Task: estimate the r2SCAN meta-GGA result for LaMgAg (space group #189).
Answer: absorptive part of the interband relative permittivity at 0.5 eV 94, absorptive part of the interband relative permittivity at 0.75 eV 53, absorptive part of the interband relative permittivity at 1 eV 31, absorptive part of the interband relative permittivity at 1.25 eV 27, absorptive part of the interband relative permittivity at 1.5 eV 25 and absorptive part of the interband relative permittivity at 2 eV 14

Q: What does r2SCAN meta-GGA give for TaFeGa (space group #74)?
A: The absorptive part of the interband relative permittivity at 3 eV is 15 and the absorptive part of the interband relative permittivity at 5 eV is 10.

Q: What does r2SCAN meta-GGA give for ZrRhCuAl (space group #216)?
A: The absorptive part of the interband relative permittivity at 0.5 eV is 29, the absorptive part of the interband relative permittivity at 0.75 eV is 7.3, the absorptive part of the interband relative permittivity at 1 eV is 26, the absorptive part of the interband relative permittivity at 1.25 eV is 36, the absorptive part of the interband relative permittivity at 1.5 eV is 17 and the absorptive part of the interband relative permittivity at 2 eV is 10.

Q: What does r2SCAN meta-GGA give for Ca8Mg2Cu (space group C2/m)?
A: The absorptive part of the interband relative permittivity at 3 eV is 3.4 and the absorptive part of the interband relative permittivity at 5 eV is 2.7.

Q: What does r2SCAN meta-GGA give for La2C2O (space group #15)?
A: The absorptive part of the interband relative permittivity at 0.5 eV is 31, the absorptive part of the interband relative permittivity at 0.75 eV is 20, the absorptive part of the interband relative permittivity at 1 eV is 13, the absorptive part of the interband relative permittivity at 1.25 eV is 10, the absorptive part of the interband relative permittivity at 1.5 eV is 7.0 and the absorptive part of the interband relative permittivity at 2 eV is 6.1.

Task: estimate the r2SCAN meta-GGA result for Pa2Os2In (space group P4/mbm).
Answer: absorptive part of the interband relative permittivity at 0.5 eV 109, absorptive part of the interband relative permittivity at 0.75 eV 72, absorptive part of the interband relative permittivity at 1 eV 54, absorptive part of the interband relative permittivity at 1.25 eV 50, absorptive part of the interband relative permittivity at 1.5 eV 41 and absorptive part of the interband relative permittivity at 2 eV 30

Task: estimate the r2SCAN meta-GGA result for Ca2RhZn2 (space group #71).
Answer: absorptive part of the interband relative permittivity at 3 eV 7.1 and absorptive part of the interband relative permittivity at 5 eV 3.4

Q: What does r2SCAN meta-GGA give for Hf2CoIn (space group #12)?
A: The absorptive part of the interband relative permittivity at 0.5 eV is 70, the absorptive part of the interband relative permittivity at 0.75 eV is 43, the absorptive part of the interband relative permittivity at 1 eV is 33, the absorptive part of the interband relative permittivity at 1.25 eV is 25, the absorptive part of the interband relative permittivity at 1.5 eV is 21 and the absorptive part of the interband relative permittivity at 2 eV is 18.

Task: estimate the r2SCAN meta-GGA result for Y3Rh4B4C3 (space group #139).
Answer: absorptive part of the interband relative permittivity at 3 eV 13 and absorptive part of the interband relative permittivity at 5 eV 6.0

Q: What does r2SCAN meta-GGA give for Pd5In2Ga (space group Pbam)?
A: The absorptive part of the interband relative permittivity at 0.5 eV is 79, the absorptive part of the interband relative permittivity at 0.75 eV is 85, the absorptive part of the interband relative permittivity at 1 eV is 49, the absorptive part of the interband relative permittivity at 1.25 eV is 31, the absorptive part of the interband relative permittivity at 1.5 eV is 22 and the absorptive part of the interband relative permittivity at 2 eV is 13.

Q: What does r2SCAN meta-GGA give for YPd4In (space group #216)?
A: The absorptive part of the interband relative permittivity at 0.5 eV is 46, the absorptive part of the interband relative permittivity at 0.75 eV is 79, the absorptive part of the interband relative permittivity at 1 eV is 52, the absorptive part of the interband relative permittivity at 1.25 eV is 37, the absorptive part of the interband relative permittivity at 1.5 eV is 27 and the absorptive part of the interband relative permittivity at 2 eV is 21.

Q: What does r2SCAN meta-GGA give for ScMgZn6 (space group #38)?
A: The absorptive part of the interband relative permittivity at 3 eV is 14 and the absorptive part of the interband relative permittivity at 5 eV is 5.1.

Q: What does r2SCAN meta-GGA give for La2Au4InGa3 (space group #115)?
A: The absorptive part of the interband relative permittivity at 3 eV is 10 and the absorptive part of the interband relative permittivity at 5 eV is 7.8.

Task: estimate the r2SCAN meta-GGA result for Ca2Pt4GeSi3 (space group #115).
Answer: absorptive part of the interband relative permittivity at 0.5 eV 42, absorptive part of the interband relative permittivity at 0.75 eV 59, absorptive part of the interband relative permittivity at 1 eV 46, absorptive part of the interband relative permittivity at 1.25 eV 31, absorptive part of the interband relative permittivity at 1.5 eV 23 and absorptive part of the interband relative permittivity at 2 eV 12

Task: estimate the r2SCAN+rVV10 result for Cu2VSe4 (space group P-42m).
Answer: absorptive part of the interband relative permittivity at 0.5 eV 7.5, absorptive part of the interband relative permittivity at 0.75 eV 3.2, absorptive part of the interband relative permittivity at 1 eV 0.45, absorptive part of the interband relative permittivity at 1.25 eV 2.3, absorptive part of the interband relative permittivity at 1.5 eV 2.5 and absorptive part of the interband relative permittivity at 2 eV 7.6

Task: estimate the r2SCAN meta-GGA result for SrMg12 (space group #139).
Answer: absorptive part of the interband relative permittivity at 0.5 eV 152, absorptive part of the interband relative permittivity at 0.75 eV 69, absorptive part of the interband relative permittivity at 1 eV 54, absorptive part of the interband relative permittivity at 1.25 eV 49, absorptive part of the interband relative permittivity at 1.5 eV 31 and absorptive part of the interband relative permittivity at 2 eV 13

Q: What does r2SCAN meta-GGA give for YPtZn3 (space group #11)?
A: The absorptive part of the interband relative permittivity at 3 eV is 10 and the absorptive part of the interband relative permittivity at 5 eV is 7.0.

Q: What does r2SCAN meta-GGA give for Mg4Pd15Bi (space group P4/mmm)?
A: The absorptive part of the interband relative permittivity at 3 eV is 11 and the absorptive part of the interband relative permittivity at 5 eV is 4.9.

Task: estimate the r2SCAN meta-GGA result for Hf4CuC3 (space group #194).
Answer: absorptive part of the interband relative permittivity at 0.5 eV 42, absorptive part of the interband relative permittivity at 0.75 eV 35, absorptive part of the interband relative permittivity at 1 eV 25, absorptive part of the interband relative permittivity at 1.25 eV 31, absorptive part of the interband relative permittivity at 1.5 eV 27 and absorptive part of the interband relative permittivity at 2 eV 16

Task: estimate the r2SCAN meta-GGA result for W2Rh3Zn (space group P4/mmm).
Answer: absorptive part of the interband relative permittivity at 0.5 eV 42, absorptive part of the interband relative permittivity at 0.75 eV 34, absorptive part of the interband relative permittivity at 1 eV 27, absorptive part of the interband relative permittivity at 1.25 eV 31, absorptive part of the interband relative permittivity at 1.5 eV 32 and absorptive part of the interband relative permittivity at 2 eV 31

Q: What does r2SCAN meta-GGA give for YIrP (space group #198)?
A: The absorptive part of the interband relative permittivity at 3 eV is 13 and the absorptive part of the interband relative permittivity at 5 eV is 7.8.

Q: What does r2SCAN meta-GGA give for ScZrS3 (space group #11)?
A: The absorptive part of the interband relative permittivity at 3 eV is 6.9 and the absorptive part of the interband relative permittivity at 5 eV is 7.3.

Q: What does r2SCAN meta-GGA give for MgHfZrCu (space group #99)?
A: The absorptive part of the interband relative permittivity at 0.5 eV is 43, the absorptive part of the interband relative permittivity at 0.75 eV is 47, the absorptive part of the interband relative permittivity at 1 eV is 38, the absorptive part of the interband relative permittivity at 1.25 eV is 40, the absorptive part of the interband relative permittivity at 1.5 eV is 34 and the absorptive part of the interband relative permittivity at 2 eV is 25.

Task: estimate the r2SCAN meta-GGA result for Hf3Zr (space group #194).
Answer: absorptive part of the interband relative permittivity at 3 eV 19 and absorptive part of the interband relative permittivity at 5 eV 6.5